Q: What does r²SCAN+rVV10 give for Sr2BiSb2 (Immm)?
A: The E_hull is 4 meV atom⁻¹, the cohesive energy (E_coh) is 3.34 eV per atom, the total density of states (TDOS) at EF is 0.42 per eV per atom, the bare Sommerfeld coefficient is 4.90 mJ/(mol K²), the theoretical density is 6.29 g/cm³ and the heat of formation with spin-orbit effects included is -0.933 eV per atom.

Q: What does r²SCAN give for hexagonal Y3AgAl3Sn2 (P-62m, hexagonal)?
A: The E_hull is 36 meV atom⁻¹, the cohesive energy (E_coh) is 4.20 eV per atom, the total density of states (TDOS) at EF is 0.38 per eV per atom, the bare Sommerfeld coefficient is 8.01 mJ/(mol K²), the theoretical density is 5.68 g/cm³ and the heat of formation with spin-orbit effects included is -0.588 eV per atom.

Task: estimate the r²SCAN+rVV10 result for monoclinic RhVTe4 (P2/m, monoclinic).
Answer: E_hull 116 meV atom⁻¹, cohesive energy (E_coh) 3.86 eV per atom, total density of states (TDOS) at EF 0.63 per eV per atom, bare Sommerfeld coefficient 8.94 mJ/(mol K²), theoretical density 7.31 g/cm³ and heat of formation with spin-orbit effects included -0.400 eV per atom

Task: estimate the r²SCAN+U+rVV10 result for triclinic Tl3Co2Br8 (P-1, triclinic).
Answer: E_hull 98 meV atom⁻¹, total density of states (TDOS) at EF 0.39 per eV per atom, bare Sommerfeld coefficient 11.8 mJ/(mol K²), theoretical density 5.44 g/cm³ and heat of formation with spin-orbit effects included -0.640 eV per atom

Q: What does r²SCAN give for orthorhombic LaNi2Au (Pmma, orthorhombic)?
A: The E_hull is 0.0 meV atom⁻¹, the cohesive energy (E_coh) is 4.67 eV per atom, the total density of states (TDOS) at EF is 0.48 per eV per atom, the bare Sommerfeld coefficient is 4.56 mJ/(mol K²), the theoretical density is 10.55 g/cm³ and the heat of formation with spin-orbit effects included is -0.513 eV per atom.

Q: What does r²SCAN give for monoclinic BaPd3As2 (C2/m, monoclinic)?
A: The E_hull is 40 meV atom⁻¹, the cohesive energy (E_coh) is 4.08 eV per atom, the total density of states (TDOS) at EF is 0.50 per eV per atom, the bare Sommerfeld coefficient is 7.08 mJ/(mol K²) and the theoretical density is 8.27 g/cm³.

Q: What does r²SCAN give for rhombohedral Mg3Al4 (R-3m, rhombohedral)?
A: The E_hull is 98 meV atom⁻¹, the cohesive energy (E_coh) is 2.70 eV per atom, the total density of states (TDOS) at EF is 0.34 per eV per atom, the bare Sommerfeld coefficient is 5.53 mJ/(mol K²) and the theoretical density is 2.23 g/cm³.

Q: What does r²SCAN give for tetragonal DyCo2Si2 (I4/mmm, tetragonal)?
A: The E_hull is 0.0 meV atom⁻¹, the total density of states (TDOS) at EF is 0.43 per eV per atom, the bare Sommerfeld coefficient is 5.00 mJ/(mol K²) and the theoretical density is 7.78 g/cm³.

Q: What does r²SCAN give for tetragonal MnAgZn6 (P4/mmm, tetragonal)?
A: The E_hull is 28 meV atom⁻¹, the cohesive energy (E_coh) is 1.91 eV per atom, the total density of states (TDOS) at EF is 0.28 per eV per atom, the bare Sommerfeld coefficient is 5.28 mJ/(mol K²) and the theoretical density is 8.02 g/cm³.

Q: What does r²SCAN give for orthorhombic YRuZn2 (Pnma, orthorhombic)?
A: The E_hull is 30 meV atom⁻¹, the cohesive energy (E_coh) is 3.68 eV per atom, the total density of states (TDOS) at EF is 0.52 per eV per atom, the bare Sommerfeld coefficient is 4.92 mJ/(mol K²) and the theoretical density is 7.38 g/cm³.

Task: estimate the r²SCAN result for rhombohedral Ti2Co4GaGe (R-3m, rhombohedral).
Answer: E_hull 4 meV atom⁻¹, cohesive energy (E_coh) 4.88 eV per atom, total density of states (TDOS) at EF 0.33 per eV per atom, bare Sommerfeld coefficient 6.24 mJ/(mol K²) and theoretical density 8.07 g/cm³

Task: estimate the r²SCAN result for orthorhombic CaAl (Cmcm, orthorhombic).
Answer: E_hull 31 meV atom⁻¹, cohesive energy (E_coh) 3.10 eV per atom, total density of states (TDOS) at EF 0.44 per eV per atom, bare Sommerfeld coefficient 2.10 mJ/(mol K²) and theoretical density 2.03 g/cm³

Q: What does r²SCAN give for Y2NiIrGa4 (Amm2)?
A: The E_hull is 15 meV atom⁻¹, the cohesive energy (E_coh) is 4.69 eV per atom, the total density of states (TDOS) at EF is 0.47 per eV per atom, the bare Sommerfeld coefficient is 8.80 mJ/(mol K²), the theoretical density is 8.26 g/cm³ and the heat of formation with spin-orbit effects included is -0.763 eV per atom.

Q: What does r²SCAN give for La2MgRh4Si3 (P-4m2)?
A: The E_hull is 11 meV atom⁻¹, the cohesive energy (E_coh) is 5.52 eV per atom, the total density of states (TDOS) at EF is 0.71 per eV per atom, the bare Sommerfeld coefficient is 16.8 mJ/(mol K²) and the theoretical density is 7.35 g/cm³.

Q: What does r²SCAN give for orthorhombic LaSc2Se4 (Cmcm, orthorhombic)?
A: The E_hull is 8 meV atom⁻¹, the cohesive energy (E_coh) is 5.25 eV per atom, the total density of states (TDOS) at EF is 0.38 per eV per atom, the bare Sommerfeld coefficient is 6.30 mJ/(mol K²) and the theoretical density is 5.32 g/cm³.

Q: What does r²SCAN give for orthorhombic ZrGa2 (Imma, orthorhombic)?
A: The E_hull is 0.0 meV atom⁻¹, the cohesive energy (E_coh) is 4.43 eV per atom, the total density of states (TDOS) at EF is 0.15 per eV per atom, the bare Sommerfeld coefficient is 1.05 mJ/(mol K²) and the theoretical density is 7.33 g/cm³.

Task: estimate the r²SCAN result for tetragonal LaCo2Ga2B (P4/mmm, tetragonal).
Answer: E_hull 81 meV atom⁻¹, cohesive energy (E_coh) 4.63 eV per atom, total density of states (TDOS) at EF 0.39 per eV per atom, bare Sommerfeld coefficient 5.46 mJ/(mol K²) and theoretical density 7.45 g/cm³

Task: estimate the r²SCAN result for cubic Ba2TmReO6 (Fm-3m, cubic).
Answer: E_hull 0.0 meV atom⁻¹, total density of states (TDOS) at EF 0.40 per eV per atom, bare Sommerfeld coefficient 9.4 mJ/(mol K²), theoretical density 8.37 g/cm³, M_tot (excl. 4f) 2 μB per formula unit and heat of formation with spin-orbit effects included -2.961 eV per atom

Task: estimate the r²SCAN result for C14 Laves phase TaFe2.
Answer: E_hull 0.0 meV atom⁻¹, cohesive energy (E_coh) 5.85 eV per atom, total density of states (TDOS) at EF 0.84 per eV per atom, bare Sommerfeld coefficient 5.97 mJ/(mol K²), theoretical density 12 g/cm³ and heat of formation with spin-orbit effects included -0.088 eV per atom
Experimentally, TaFe2 (P63/mmc) has a formation enthalpy of -13.8 kcal/mol (298 K).

Q: What does r²SCAN give for La2OsRhAs2O2 (P-4m2)?
A: The E_hull is 0.0 meV atom⁻¹, the cohesive energy (E_coh) is 6.17 eV per atom, the total density of states (TDOS) at EF is 0.16 per eV per atom, the bare Sommerfeld coefficient is 3.12 mJ/(mol K²), the theoretical density is 8.58 g/cm³ and the heat of formation with spin-orbit effects included is -2.062 eV per atom.

Task: estimate the r²SCAN result for orthorhombic AgSc6S4 (Cmcm, orthorhombic).
Answer: E_hull 0.0 meV atom⁻¹, cohesive energy (E_coh) 5.14 eV per atom, total density of states (TDOS) at EF 0.54 per eV per atom, bare Sommerfeld coefficient 14.1 mJ/(mol K²) and theoretical density 4.01 g/cm³

Q: What does r²SCAN give for orthorhombic CaFeNb2N4 (Cmcm, orthorhombic)?
A: The E_hull is 34 meV atom⁻¹, the cohesive energy (E_coh) is 5.91 eV per atom, the total density of states (TDOS) at EF is 0.19 per eV per atom, the bare Sommerfeld coefficient is 3.52 mJ/(mol K²) and the theoretical density is 6.20 g/cm³.

Task: estimate the r²SCAN+U result for rhombohedral Cu6RhF12 (R-3, rhombohedral).
Answer: E_hull 138 meV atom⁻¹, total density of states (TDOS) at EF 0.43 per eV per atom, bare Sommerfeld coefficient 19.2 mJ/(mol K²) and theoretical density 5.31 g/cm³

Q: What does r²SCAN give for tetragonal Ba2LaAu (P4mm, tetragonal)?
A: The E_hull is 74 meV atom⁻¹, the cohesive energy (E_coh) is 3.24 eV per atom, the total density of states (TDOS) at EF is 0.86 per eV per atom, the bare Sommerfeld coefficient is 8.12 mJ/(mol K²), the theoretical density is 5.88 g/cm³ and the heat of formation with spin-orbit effects included is -0.390 eV per atom.